* Ti2MnCu (P4/mmm, no. 123): r2SCAN imaginary dielectric function ε2 (interband only) at 0.5 eV 44, imaginary dielectric function ε2 (interband only) at 0.75 eV 24, imaginary dielectric function ε2 (interband only) at 1 eV 30, imaginary dielectric function ε2 (interband only) at 1.25 eV 25, imaginary dielectric function ε2 (interband only) at 1.5 eV 23, imaginary dielectric function ε2 (interband only) at 2 eV 13
* Zr2Bi (C2/m, no. 12): r2SCAN imaginary dielectric function ε2 (interband only) at 3 eV 18, imaginary dielectric function ε2 (interband only) at 5 eV 11
* La8CoNi2Ir (P2/m, no. 10): r2SCAN imaginary dielectric function ε2 (interband only) at 0.5 eV 48, imaginary dielectric function ε2 (interband only) at 0.75 eV 42, imaginary dielectric function ε2 (interband only) at 1 eV 38, imaginary dielectric function ε2 (interband only) at 1.25 eV 31, imaginary dielectric function ε2 (interband only) at 1.5 eV 24, imaginary dielectric function ε2 (interband only) at 2 eV 17
* VNi5Zn4 (P4/mmm, no. 123): r2SCAN imaginary dielectric function ε2 (interband only) at 0.5 eV 75, imaginary dielectric function ε2 (interband only) at 0.75 eV 57, imaginary dielectric function ε2 (interband only) at 1 eV 33, imaginary dielectric function ε2 (interband only) at 1.25 eV 31, imaginary dielectric function ε2 (interband only) at 1.5 eV 27, imaginary dielectric function ε2 (interband only) at 2 eV 18
* BaAgIn5 (P4/mmm, no. 123): r2SCAN imaginary dielectric function ε2 (interband only) at 3 eV 7.0, imaginary dielectric function ε2 (interband only) at 5 eV 4.0
* SrZnIn (P-6m2, no. 187): r2SCAN imaginary dielectric function ε2 (interband only) at 0.5 eV 7.9, imaginary dielectric function ε2 (interband only) at 0.75 eV 19, imaginary dielectric function ε2 (interband only) at 1 eV 28, imaginary dielectric function ε2 (interband only) at 1.25 eV 25, imaginary dielectric function ε2 (interband only) at 1.5 eV 20, imaginary dielectric function ε2 (interband only) at 2 eV 13
* CsCl-type lanthanum monoarsenide: r2SCAN+rVV10 imaginary dielectric function ε2 (interband only) at 3 eV 21, imaginary dielectric function ε2 (interband only) at 5 eV 14
* KV4O10 (Cmcm): r2SCAN+U imaginary dielectric function ε2 (interband only) at 0.5 eV 0.00, imaginary dielectric function ε2 (interband only) at 0.75 eV 0.00, imaginary dielectric function ε2 (interband only) at 1 eV 0.94, imaginary dielectric function ε2 (interband only) at 1.25 eV 4.2, imaginary dielectric function ε2 (interband only) at 1.5 eV 1.8, imaginary dielectric function ε2 (interband only) at 2 eV 0.42
* Zr2Ir2Al (Immm, no. 71): r2SCAN imaginary dielectric function ε2 (interband only) at 0.5 eV 39, imaginary dielectric function ε2 (interband only) at 0.75 eV 52, imaginary dielectric function ε2 (interband only) at 1 eV 34, imaginary dielectric function ε2 (interband only) at 1.25 eV 28, imaginary dielectric function ε2 (interband only) at 1.5 eV 21, imaginary dielectric function ε2 (interband only) at 2 eV 11
* Ti5C4O (Immm, no. 71): r2SCAN imaginary dielectric function ε2 (interband only) at 3 eV 15, imaginary dielectric function ε2 (interband only) at 5 eV 10
* TaAu3 (P-6m2, no. 187): r2SCAN imaginary dielectric function ε2 (interband only) at 0.5 eV 20, imaginary dielectric function ε2 (interband only) at 0.75 eV 38, imaginary dielectric function ε2 (interband only) at 1 eV 41, imaginary dielectric function ε2 (interband only) at 1.25 eV 43, imaginary dielectric function ε2 (interband only) at 1.5 eV 50, imaginary dielectric function ε2 (interband only) at 2 eV 23
* Ag2AuIn (F-43m, no. 216): r2SCAN imaginary dielectric function ε2 (interband only) at 3 eV 10, imaginary dielectric function ε2 (interband only) at 5 eV 3.3